Simulation summary

We ran PBEsol on PdRhTi6 (space group Pm-3) and found that its bulk modulus is 156 GPa.
When Cl8Cu2LiU (space group P-1) is calculated with r2SCAN+U shifted to the HSE06 gap, the refractive index at long wavelengths is 1.94, the electronic permittivity is 3.75, the refractive index at 589 nm is 1.67, the birefringence at long wavelengths is 0.188, the birefringence at 589 nm is 0.135 and the onset of direct absorption at 1 per μm is 1.58 eV.
We ran r2SCAN on Ag5F8Li3 (space group R-3m) and found that its mean electron mass is 0.60 electron masses.
We ran r2SCAN+rVV10 on BeSe4Zn3 (space group P-43m) and found that its energy of formation is -0.84 eV per atom.